First-principles data

DyFe₃(BO₃)₄ (#152) / r²SCAN+U shifted to the HSE06 gap / long-wavelength limit of the optical refractive index n∞: 1.93 / ion-clamped dielectric constant: 3.71 / refractive index n (λ = 589 nm): 1.98 / double refraction at long wavelengths: 0.079 / birefringence at 589 nm: 0.087 / νd: 22
C6H12K2MnN8O16 (P-1) / r²SCAN+U+rVV10 shifted to the HSE06 gap / long-wavelength limit of the optical refractive index n∞: 1.81 / ion-clamped dielectric constant: 3.27 / refractive index n (λ = 589 nm): 1.93 / double refraction at long wavelengths: 0.577 / birefringence at 589 nm: 0.787 / direct absorption onset at α = 1 μm⁻¹: 2.45 eV